Calculated properties

MgBeTe2 [I-42d] | r2SCAN and r2SCAN+rVV10 | largest Pockels coefficient 0.66 pm/V | largest n3r 9.59 pm/V | largest n3r over the permittivity along the field 1.19 pm/V
Zn4B6O12Se [I-43m] | r²SCAN | largest Pockels coefficient 0.46 pm/V | largest n3r 2.83 pm/V | largest n3r over the permittivity along the field 0.37 pm/V | refractive index 1.829
Ag3NSeO3 [R3c] | r²SCAN | largest Pockels coefficient 4.37 pm/V | largest n3r 51.8 pm/V | largest n3r over the permittivity along the field 4.86 pm/V
BaGa2Se4 [I422] | r2SCAN and r2SCAN+rVV10 | largest Pockels coefficient 0.27 pm/V | largest n3r 3.68 pm/V | largest n3r over the permittivity along the field 0.44 pm/V
Cd4ZnTe5 [R3m] | r2SCAN and r2SCAN+rVV10 | largest Pockels coefficient 6.45 pm/V | largest n3r 136 pm/V | largest n3r over the permittivity along the field 13.0 pm/V
SrSnSi3O9 [P-6c2] | r²SCAN | largest Pockels coefficient 0.85 pm/V | largest n3r 3.83 pm/V | largest n3r over the permittivity along the field 0.53 pm/V
Cu2MgSiTe4 [I-42m] | r2SCAN and r2SCAN+rVV10 | largest Pockels coefficient 5.81 pm/V | largest n3r 163 pm/V | largest n3r over the permittivity along the field 15.3 pm/V
HgAsP [R3m] | r2SCAN and r2SCAN+rVV10 | largest Pockels coefficient 2.13 pm/V | largest n3r 99.4 pm/V | largest n3r over the permittivity along the field 7.39 pm/V
Ba4In6O13 [Iba2] | r²SCAN | largest Pockels coefficient 1.59 pm/V | largest n3r 15.0 pm/V | largest n3r over the permittivity along the field 0.91 pm/V
Sr2ZnSnO5 [Cmc21] | r²SCAN | largest Pockels coefficient 3.40 pm/V | largest n3r 26.8 pm/V | largest n3r over the permittivity along the field 1.94 pm/V
Zn8Se7S [F-43m] | r²SCAN | largest Pockels coefficient 2.74 pm/V | largest n3r 43.1 pm/V | largest n3r over the permittivity along the field 4.60 pm/V | refractive index 2.506